Ge1 P2 Se2 Zn3 [I-42d, no. 122] by r2SCAN+rVV10 → unit cell volume (Z = 16) 2689 Å³
Cu4Mn3ThO12 [Im-3] by r²SCAN → volume of the conventional unit cell (40 atoms) 399.6 Å³
Fe3Co4Ir [Im-3m] by r²SCAN → unit-cell volume (Z = 2) 191.2 Å³, volume per atom 11.95 Å³
NaBaAs [P4/nmm] by vdW-DF3-opt2 → unit cell volume 178.0 Å³, number of formula units Z 2
orthorhombic chrome carbide by OFR2 → unit-cell volume (Z = 4) 172.6 Å³
HfSiC2 [P3m1] by PET-OMAD-S+D3(BJ) (machine-learned potential) → conventional cell volume 51.13 Å³, number of formula units Z 1
Br5 C2 F6 Se1 Ta1 [Cmc2_1, no. 36] by r2SCAN+D3(BJ) → unit cell volume (60 atoms) 1413 Å³
Al2 Br2 S1 Se1 [P-1, no. 2] by optB88-vdW → volume of the conventional unit cell (Z = 2) 330.0 Å³, volume per atom 27.50 Å³